Calculated properties

Task: estimate the r2SCAN+rVV10 result for Cs₂In₂Cl₅ (cesium indium chloride) (No. 74).
Answer: DOS at E_F 0.095 per eV per atom

Q: What does r2SCAN+rVV10 give for Ba7AuBi2O2 (I4/mmm)?
A: The DOS at E_F is 0.055 per eV per atom.

Task: estimate the r²SCAN result for the Sc-Nb-Al compound Sc₆NbAl₃ (No. 11).
Answer: DOS at E_F 0.82 per eV per atom

Task: estimate the r²SCAN result for Ni₄Al₃Si (nickel aluminum silicide) (No. 146).
Answer: DOS at E_F 0.24 per eV per atom

Q: What does r²SCAN give for the Ti-W compound Ti₃W (No. 225)?
A: The DOS at E_F is 1.38 per eV per atom.

Task: estimate the r²SCAN result for Mn₂Ni₉As (manganese nickel arsenide) (No. 123).
Answer: DOS at E_F 0.54 per eV per atom

Task: estimate the r²SCAN result for cubic Laves phase ScIr₂.
Answer: DOS at E_F 0.61 per eV per atom

Q: What does r²SCAN give for Au2 N1 Ni6 S1 (No. 166)?
A: The DOS at E_F is 0.71 per eV per atom.

Q: What does r²SCAN give for Ba₂ScRhO₆ (barium scandium rhodium oxide) (No. 225)?
A: The DOS at E_F is 0.32 per eV per atom.

Q: What does r²SCAN give for Ca3GaN (Pm-3m)?
A: The DOS at E_F is 0.61 per eV per atom.

Q: What does r²SCAN give for the Hf-Rh-In compound HfRhIn₅ (No. 123)?
A: The DOS at E_F is 0.35 per eV per atom.

Q: What does r²SCAN give for Ba₃In₂Ga₂Ge₄ (barium indium gallium germanide) (No. 164)?
A: The DOS at E_F is 0.31 per eV per atom.

Task: estimate the r²SCAN result for Co2NbSn (Fm-3m).
Answer: DOS at E_F 0.35 per eV per atom

Task: estimate the r²SCAN result for Ti3Zn5 (I4/mmm).
Answer: DOS at E_F 0.40 per eV per atom

Q: What does r²SCAN give for the V-Cu-Zn compound VCu₄Zn₅ (No. 123)?
A: The DOS at E_F is 0.28 per eV per atom.

Q: What does r²SCAN give for CoNi4Zn (P4/mmm)?
A: The DOS at E_F is 0.77 per eV per atom.